Mo2O5Cl2 (P-1) / r²SCAN+U+rVV10 / unit cell volume 151.5 Å³ / number of formula units Z 1
intermetallic Mn2FeIn (F-43m) / PBEsol (remark: not the ground state) / unit cell volume 217.0 Å³ / number of formula units Z 4
V7Cu (I4/mmm) / r²SCAN / unit cell volume (16 atoms) 208.7 Å³ / volume per atom 13.04 Å³
K2ThAu2Te4 (potassium thorium gold telluride) (C2/m) / PET-OMat-S (machine-learned potential) / unit cell volume 640.6 Å³ / number of atoms in the cell 18
Y4Sn3Si5 (yttrium tin silicide) (C2) / HSE06 / unit cell volume (24 atoms) 549.6 Å³
hexagonal PdTe / HSE06 / unit cell volume 85.23 Å³ / number of formula units Z 2
intermetallic ZrNiCuAl (P-6m2) / r²SCAN+SOC / unit cell volume (Z = 2) 119.0 Å³
Cd3GeI8 (R-3m) / LDA / unit cell volume (hexagonal axes, Z = 3) 1213 Å³
La2BAlO6 (P4/mmm) / PET-OMat-S (machine-learned potential) / unit cell volume 103.4 Å³ / number of formula units Z 1
SnRaLiNaS4 (I-4) / PBEsol / unit cell volume (16 atoms) 402.3 Å³
Ba24RhSn7O40 (I-4) / r²SCAN / unit cell volume 2743 Å³ / number of atoms in the cell 144 / volume per atom 19.05 Å³
3R-Ta2CS2 (R-3m) / optB86b-vdW / unit cell volume (hexagonal axes, Z = 3) 237.9 Å³
SnSiO4 (C2) / PBE / unit cell volume 442.1 Å³ / number of atoms in the cell 24 / volume per atom 18.42 Å³
NaCoRhF6 (sodium cobalt rhodium fluoride) (P312) / r²SCAN / unit cell volume 115.1 Å³ / number of atoms in the cell 9
intermetallic LaLu2Pt2 (Pnma) / PBEsol / unit cell volume (20 atoms) 480.8 Å³
RbK3In4Sb4H4 (R3m) / r²SCAN / unit cell volume (hexagonal axes) 1425 Å³ / number of atoms in the cell 48